First-principles data

DFT-PBE predicts that orthorhombic NiCu₃ [No. 47] has a volume of the conventional unit cell of 46.60 Å³, a number of formula units Z of 1 and a volume per atom of 11.65 Å³.
MACE-MPA-0 (machine-learned potential) gives monoclinic Ba₂La₂Si₃Ge [No. 8] a conventional cell volume of 465.4 Å³, a number of formula units Z of 2 and a volume per atom of 29.09 Å³.
rVV10 predicts that TiB [Pnma] has a unit-cell volume (Z = 4) of 85.60 Å³.
r2SCAN+rVV10 gives rhombohedral Tl₂AgI₃ [No. 148] a cell volume V (hexagonal axes) of 1855 Å³ and a number of formula units Z of 9.
r2SCAN0 predicts that orthorhombic lithium magnesium orthophosphate (LiMgPO₄) [No. 62] has a cell volume of 273.8 Å³ and a number of formula units Z of 4.
MACE-MPA-0 (machine-learned potential) predicts that orthorhombic CrTiZrN₃ [No. 44] has a volume of the unit cell (Z = 2) of 122.3 Å³ and a volume per atom of 10.19 Å³.
DFT (r2SCAN) predicts that rhombohedral CaSm₂CF₄ [No. 166] has a cell volume V (hexagonal axes) of 721.0 Å³, a number of formula units Z of 6 and a volume per atom of 15.02 Å³.
DFT-PBEsol gives monoclinic SnCdGe₂P₄ [No. 8] a conventional cell volume of 349.2 Å³, a number of atoms in the cell of 16 and a volume per atom of 21.82 Å³.